Computed values

[r2SCAN+D3(BJ)] Lu2Br5 in P21/m, -1.5% uniaxial strain along [010]: volume = 28.0 Å^3/atom
[r2SCAN] rhombohedral Ag₂Pd₆BP in R3̄: Vzz(P) = 4.13 ×10²¹ V/m², η of the EFG at P = 0.00
[r2SCAN] tetragonal Al₃PtCa in I4mm, Vac_Al[0], Al-rich chemical potentials: formation enthalpy = 1.58 eV
[r2SCAN] NaCuBrI in P3m1: volume = 30.9 Å^3/atom
[r2SCAN] rhombohedral La₂H₄Po in R3̄m: mean Bader charge on lanthanum atoms = 1.80 e, mean Bader charge on hydrogen atoms = -0.64 e, mean Bader charge on polonium atoms = -1.03 e
[r2SCAN shifted to the HSE06 gap] rhombohedral MgZrB₂O₆ in R3̄: n∞ = 1.80, high-frequency dielectric constant ε∞ = 3.24, optical constant n at 589 nm = 1.82, long-wavelength Δn = 0.064, birefringence value (Δn) at λ = 589 nm = 0.066, νd = 53
[HSE06] monoclinic CdAg₂SiSeTe₃ in Cm, (100) biaxial strain, ε = -3.6% (remark: without LO-TO splitting): highest optical phonon frequency at Γ = 405 cm-1
[r2SCAN with spin–orbit coupling] rhombohedral InScSe₂ in R3m, hole carriers (remark: The undoped crystal's own electrons and holes change the coefficient by 10 μV/K or more up to 10¹⁹ per cm³ at 300 K, up to 10¹⁹ at 600 K and up to 10²⁰ at 900 K, and the second set's often at heavier doping and lower temperature too. Those values, of which some even have their sign reversed, hang on the gap, and on giving electrons and holes the same relaxation time. r2SCAN usually makes a gap too narrow. HSE06 gives these bands a gap of 0.36 eV): largest ratio of power factor to scattering time at room temperature = 2.4 ×10¹⁰ W/(m K² s), largest ratio of power factor to scattering time at 600 K = 5.8 ×10¹⁰ W/(m K² s), largest ratio of power factor to scattering time at 900 K = 9.8 ×10¹⁰ W/(m K² s)
[r2SCAN] Zr2FeIn in P4/mmm: unscreened intraband plasma energy = 3.39 eV, energy of the lowest plasmon mode = 13.81 eV, solar absorptance αs (opaque) = 46 %, luminous transmittance T_lum for a 10 nm thin film = 18 %, width of the energy range where the principal components of Re ε differ in sign = 0.00 eV, average interband contribution to Im(ε) in the 800–2500 nm range = 26
[r2SCAN] rhombohedral IrNi₂La in R3m: La 5d projected DOS at the Fermi level (states/eV per La atom) = 0.48, La 4f projected DOS at the Fermi level (states/eV per La atom) = 0.043, Ni 3d projected DOS at the Fermi level (states/eV per Ni atom) = 0.55, Ir 5d projected DOS at the Fermi level (states/eV per Ir atom) = 0.65
[r2SCAN+rVV10] triclinic C₂₂H₄₂ in P1̄: per-atom electron population of the occupied C(2p) states = 3.2, centroid of the occupied C 2p PDOS (E_VBM = 0) = -4.60 eV, per-atom electron population of the occupied H(1s) states = 0.7, centroid of the occupied H 1s PDOS (E_VBM = 0) = -4.50 eV
[HSE06] cubic Y₂O₃ in Ia3̄, Ge_Y-Vac_O pair: total spin moment for q = +3 = 0 μB, total spin moment for q = +1 = 0 μB, total spin moment for q = -1 = 0 μB, total spin moment for q = -2 = 1 μB, total spin moment for q = -3 = 0 μB
[r2SCAN+rVV10] orthorhombic Bi₂ZnSr₂ in Ibam: bulk elastic modulus = 37 GPa
[HSE06] NiPdS4 in C2/c: computed band gap = 1.11 eV
[r2SCAN+rVV10] rhombohedral Sn₂AgTeS₃(011̄5) surface in R3̄m, outermost layer half a layer of Sn, subsurface 2 S: γ_surf = 0.47 J m⁻²
[r2SCAN+U] monoclinic ScCuNaCl₆ in C2: dNN(Cu–Cl) = 2.32 angstrom, dNN(Sc–Cl) = 2.41 angstrom, dNN(Na–Cl) = 2.78 angstrom